Calculated properties

| crystal | space group | method | electron density of states mass [m_e] | effective density of conduction states at 300 K [per cm³] | distance to the next conduction band [eV] | hole mass [m_e] | hole density of states mass [m_e] | effective density of valence states at 300 K [per cm³] |
|---|---|---|---|---|---|---|---|---|
| RbTmZnTe3 | Cmcm | r2SCAN+rVV10 | 0.82 | 1.8e+19 | 0.31 | 0.43 | 0.70 | 1.5e+19 |
| C15H10ClNO2 | P-1, no. 2 | r2SCAN+rVV10 | 6.8 | 4.5e+20 | 0.22 | 6.8 | 5.4 | 3.1e+20 |